Calculated properties

1. Fe3Ir4Ga [P4/mmm]: WC net moment per formula unit 11.88 μB
2. AlTiNS2 [C2/m, no. 12]: r2SCAN+rVV10 net moment per formula unit 0.00 μB
3. cesium sodium manganese chloride (Cs2NaMnCl6) [P4/mmm, no. 123]: r2SCAN+U+rVV10 net moment per formula unit 0.00 μB
4. Ba3In2O5Te [P4/mmm]: hybrid DFT (HSE06) net moment per formula unit 0.00 μB
5. Lu-Mg-Pb compound Lu2Mg3Pb3 [P63/mcm, no. 193]: DFT (r2SCAN) net moment per formula unit 0.00 μB
6. CaY3BiSi3O13 [P-3]: DFT (r2SCAN) net moment per formula unit 0.00 μB
7. Sr3Ca2YAlSn5O18 [P21/m, no. 11]: hybrid DFT (HSE06) net moment per formula unit 0.00 μB
8. Co3Al [Pm-3m]: DFT (r2SCAN) net moment per formula unit 4.57 μB
9. cesium indium nickel fluoride (Cs2InNiF6) [Fm-3m, no. 225]: PBE+U (remark: another spin order may be lower) net moment per formula unit 1.24 μB
10. potassium iron fluoride (KFeF6) [R-3, no. 148]: MS1 (remark: another spin order may be lower) net moment per formula unit 3.00 μB
11. PrScSiO5 [P-1, no. 2]: DFT (r2SCAN) (remark: 4f moments left out) net moment per formula unit 0.00 μB
12. κ-Fe3AlC [Pm-3m]: DFT (PBE) net moment per formula unit 2.90 μB